{"formula": "WPt6Sn", "sg": "P4/mmm, tetragonal", "xc": "PBEsol", "lowest optical phonon at the zone centre (negative if imaginary) [cm⁻¹]": 54.55}
{"formula": "CdO", "sg": "R3m, rhombohedral", "xc": "r2SCAN", "lowest optical phonon at the zone centre (negative if imaginary) [cm⁻¹]": 45.03}
{"formula": "TiV2", "sg": "Fd-3m, cubic", "xc": "PBEsol", "lowest optical phonon at the zone centre (negative if imaginary) [cm⁻¹]": -121.7}
{"formula": "ThOHI", "sg": "R-3m, rhombohedral", "xc": "MACE-MPA-0+D3(BJ) (machine-learned potential)", "lowest optical phonon at the zone centre (negative if imaginary) [cm⁻¹]": 40.56}